Simulation summary

Crystal & Symmetry & Method & Remark & Result \\
\hline
HfZrCrN3 & Imm2 & SevenNet-l3i5 (machine-learned potential) & - & cell volume 132.6 Å³; number of atoms in the cell 12 \\
Li2ScTlS2Se2 & P1 & PET-OMat-S (machine-learned potential) & - & volume of the unit cell 204.8 Å³; number of atoms in the cell 8 \\
KCuS & Pnma & r²SCAN & - & volume of the unit cell (Z = 4) 352.8 Å³ \\
hexagonal niobium disilicide & - & PET-MAD-S 1.6 (machine-learned potential) & - & cell volume 130.3 Å³; number of formula units Z 3; volume per atom 14.48 Å³ \\
Li2SiWO6 & R3 & GGA-PBEsol & - & conventional cell volume (hexagonal axes) 291.1 Å³; number of formula units Z 3; volume per atom 9.705 Å³ \\
Ba3NiO4 & R3c & r²SCAN & - & unit cell volume (hexagonal axes) 887.0 Å³; number of formula units Z 6; volume per atom 18.48 Å³ \\
TaSbO5 & P2/m & GGA-PBE & - & volume of the unit cell 197.2 Å³; number of atoms in the cell 14 \\
LaMnSbO & P4/nmm & r2SCAN+U & - & unit cell volume (Z = 2) 177.0 Å³; volume per atom 22.13 Å³ \\
CaLaPdAu & F-43m & SevenNet-0 (machine-learned potential) & - & cell volume V 397.7 Å³; number of formula units Z 4; volume per atom 24.86 Å³ \\
AuGa & Pnma & r²SCAN & - & unit cell volume 141.9 Å³; number of atoms in the cell 8 \\
Sc3Ru2Ga & P4/mmm & r2SCAN+SOC & - & volume of the conventional unit cell (6 atoms) 102.7 Å³ \\
rhombohedral Al4C3 & R-3m & r²SCAN & - & unit cell volume (hexagonal axes, 21 atoms) 240.4 Å³ \\
PdInF5 & Pnna & r²SCAN & - & cell volume 395.9 Å³; number of atoms in the cell 28; volume per atom 14.14 Å³ \\
ordered Si0.5Ge0.5 & P3m1 & GGA-PBEsol & - & cell volume 169.8 Å³; number of atoms in the cell 8 \\
hexagonal WC & P-6m2 & GGA-PBE & - & conventional cell volume (Z = 1) 21.06 Å³ \\
SiTeS & P21/c & r2SCAN+rVV10 & - & cell volume V (12 atoms) 349.7 Å³; volume per atom 29.14 Å³ \\
KInS2 & P3m1 & GGA-PBEsol & - & unit cell volume (Z = 1) 103.1 Å³ \\
WIrNi2Ge2 & P4mm & HISS & - & conventional cell volume 78.17 Å³; number of formula units Z 1 \\
1T-titanium diselenide & - & rev-vdW-DF2 & - & unit cell volume (3 atoms) 64.19 Å³ \\
Li2PdGa & F-43m & r²SCAN & - & volume of the conventional unit cell 221.0 Å³; number of atoms in the cell 16 \\
ZrI2 & R3m & r2SCAN+rVV10 & - & volume of the unit cell (hexagonal axes) 278.0 Å³; number of atoms in the cell 9; volume per atom 30.89 Å³ \\
InGaAl2P4 & Cm & GGA-PBE & - & unit cell volume 354.1 Å³; number of formula units Z 2 \\
NaLiCdO2 & C2/m & GGA-PBEsol & - & conventional cell volume (Z = 4) 258.8 Å³; volume per atom 12.94 Å³ \\
MnBr2 & P-3m1 & DFT-LDA & not the ground state & unit cell volume 73.89 Å³; number of formula units Z 1; volume per atom 24.63 Å³ \\